Simulation summary

Compound & Space group & Method & Remark & Result \\
\hline
RbCuF$_4$ & P2$_1$/c & r2SCAN & - & energy above hull 41 meV/atom; cohesive energy 3.52 eV/atom; density 4.10 g/cm³ \\
Co$_2$Fe$_3$Cr(PO$_4$)$_6$ & R3 & r2SCAN+U & - & energy above hull 41 meV/atom; density 3.51 g/cm³ \\
KNdTe$_2$ & R$\bar{3}$m & r2SCAN+rVV10 & 4f levels left out & energy above hull 0.0 meV/atom; density 4.94 g/cm³; formation energy with spin-orbit coupling -1.661 eV/atom \\
KTlH$_2$Cl$_4$ & I422 & r2SCAN & - & energy above hull 1 meV/atom; cohesive energy 2.77 eV/atom; density 3.33 g/cm³; formation energy with spin-orbit coupling -1.145 eV/atom \\
MnGeS$_4$ & C2/m & r2SCAN+rVV10 & - & energy above hull 58 meV/atom; cohesive energy 3.85 eV/atom; density 3.71 g/cm³ \\
Ba$_4$FeGa$_2$S$_6$F$_4$ & Pnma & r2SCAN & - & energy above hull 0.0 meV/atom; cohesive energy 4.76 eV/atom; density 4.59 g/cm³ \\
TlWH$_2$Cl$_8$ & P$\bar{1}$ & r2SCAN+U+rVV10 & - & energy above hull 13 meV/atom; density 4.06 g/cm³ \\
Bi$_2$MnF$_8$ & C2/m & r2SCAN+U & - & energy above hull 44 meV/atom; density 7.70 g/cm³; formation energy with spin-orbit coupling -2.559 eV/atom \\